Simulation summary

1. TaNbSe5 in Amm2, #38: PBE volume of the unit cell (14 atoms) 405.0 Å³
2. PtRhCuAl3 in I4/mmm, #139: PBEsol volume of the unit cell (Z = 4) 323.4 Å³
3. SnWS3Se in P3m1, #156: rev-vdW-DF2 volume of the unit cell (6 atoms) 127.1 Å³
4. LiLaGe2 in Pnma, #62: MACE-MPA-0 (machine-learned potential) volume of the unit cell 349.2 Å³, number of formula units Z 4
5. Sr2InTaO6 in I4/m: r2SCAN volume of the unit cell 268.6 Å³, number of formula units Z 2
6. AgSe in C2/c, #15: LDA volume of the unit cell (Z = 4) 160.7 Å³, volume per atom 20.09 Å³
7. NdFeN2 in P3121, #152: r2SCAN volume of the unit cell 171.2 Å³, number of formula units Z 3, volume per atom 14.27 Å³
8. CsAgHfF6 in P3m1, #156: r2SCAN volume of the unit cell (Z = 1) 160.7 Å³
9. Ba4Fe4O11 in Amm2, #38: r2SCAN volume of the unit cell (Z = 2) 546.4 Å³
10. Mn2PBr in R3m, #160: PBEsol (remark: not the ground state) volume of the unit cell (hexagonal axes, Z = 3) 286.2 Å³, volume per atom 23.85 Å³
11. GaAl3AsP3 in P3m1, #156: SCAN+rVV10 volume of the unit cell 166.8 Å³, number of atoms in the cell 8, volume per atom 20.85 Å³
12. BaNdRu2O6 in P4/mmm: PBE volume of the unit cell 127.5 Å³, number of formula units Z 1
13. Ba2MgZnAs4 in I-4m2, #119: PET-MAD-S 1.6 (machine-learned potential) volume of the unit cell 413.6 Å³, number of atoms in the cell 16
14. orthorhombic tridymite (SiO2) in C2221: RPBE volume of the unit cell 387.3 Å³, number of formula units Z 8
15. ordered Sr0.25Ca0.75Cl2 in Pm-3m, #221: r2SCAN volume of the unit cell (12 atoms) 311.3 Å³
16. HfPtGe2 in Pmn21, #31: PBE volume of the unit cell (8 atoms) 146.3 Å³